Ba2Tl2O5 [Ima2] by MACE-MPA-0 (machine-learned potential) -> unit cell volume 682.4 Å³, number of formula units Z 4, volume per atom 18.95 Å³
tetragonal Ga<sub>2</sub>SiS [#122] by r2SCAN -> unit cell volume (Z = 4) 344.3 Å³, volume per atom 21.52 Å³
trigonal Re<sub>2</sub>TaC<sub>2</sub> [#164] by r2SCAN -> unit cell volume 57.25 Å³, number of formula units Z 1
monoclinic SnPb<sub>2</sub>STe<sub>2</sub> [#8] by SG4 -> unit cell volume 354.2 Å³, number of formula units Z 2
tetragonal NbTaLi<sub>2</sub>O<sub>6</sub> [#99] by r2SCAN -> unit cell volume 124.3 Å³, number of formula units Z 1
Ag2PdO2 [Immm] by r2SCAN -> unit cell volume 136.2 Å³, number of atoms in the cell 10
tetragonal Cu<sub>2</sub>Se [#96] by HSE06 (remark: doubtful: it relaxed to a cell whose proportions differ from the given one's by over 8%) -> unit cell volume (Z = 4) 204.9 Å³
tetragonal Ga<sub>3</sub>Ru<sub>4</sub>Zr [#123] by r2SCAN+rVV10 -> unit cell volume (Z = 1) 114.2 Å³